Simulation summary

crystal	system	theory	remark	result
X2-Y2SiO5	Al_i	r2SCAN, against HSE06's band edges	-	E_C − E_D 1.36 eV; acceptor level position above E_v 5.15 eV; deepest defect level measured from the nearest band edge 2.07 eV
velikite (Cu2HgSnS4)	Na_i	a hydrogen-like model (on r2SCAN's band mass)	a hydrogen-like estimate	E_C − E_D 0.00 eV; deepest defect level measured from the nearest band edge 0.00 eV